AsSeCl [P3m1] | vdW-DF-C09 | unit cell volume (3 atoms): 69.46 Å³
NaMnOF2 [Cmcm] | r²SCAN+U | unit cell volume (Z = 4): 240.2 Å³ | volume per atom: 12.01 Å³
W7Mo5 [C2/m] | DFT-r2SCAN | unit cell volume: 379.2 Å³ | number of formula units Z: 2
ordered Ge0.75Si0.25O2 [Immm] | MACE-MPA-0 (machine-learned potential) | unit cell volume (24 atoms): 222.8 Å³
Hf4ZrSe8Te2 [P3m1] | r²SCAN+rVV10 | unit cell volume: 396.0 Å³ | number of formula units Z: 1
Sc3Rh2Si3 [Cmcm] | DFT-r2SCAN | unit cell volume (Z = 4): 533.4 Å³
ordered Sn0.5Si1.5GeC [P3m1] | GFN1-xTB (tight binding) | unit cell volume (8 atoms): 140.3 Å³
Li2Cd [P6222] | DFT-r2SCAN | unit cell volume: 163.5 Å³ | number of atoms in the cell: 9
YNiSi3 [Cmmm] | vdW-DF3-opt2 | unit cell volume (Z = 4): 324.4 Å³
Hf4PtZn [Cmmm] | DFT-r2SCAN | unit cell volume (Z = 2): 233.1 Å³
Cu2AlTeSe2 [Cmc21] | DFT-PBEsol | unit cell volume (Z = 4): 538.1 Å³
Cu3VS3Se [R3m] | HSEsol | unit cell volume (hexagonal axes): 476.1 Å³ | number of formula units Z: 3
Ag2H6N2IBr [Pm] | TM | unit cell volume: 170.3 Å³ | number of atoms in the cell: 12 | volume per atom: 14.19 Å³
TaW4TcS12 [Pmmn] | HSE06+D3 | unit cell volume: 606.6 Å³ | number of formula units Z: 2
Ti4Si [Pbcm] | DFT-r2SCAN | unit cell volume: 332.6 Å³ | number of formula units Z: 4 | volume per atom: 16.63 Å³
BaMnAlIn2 [P4/mmm] | PET-OMat-S (machine-learned potential) | unit cell volume (5 atoms): 127.1 Å³